cubic Cu1 Si1 Zn1 [F-43m, no. 216] / r2SCAN+D3(BJ) / volume of the conventional unit cell (12 atoms) 176.5 Å³
K3NaHf2S6 [C2/m] / r2SCAN / unit-cell volume 570.7 Å³ / number of formula units Z 2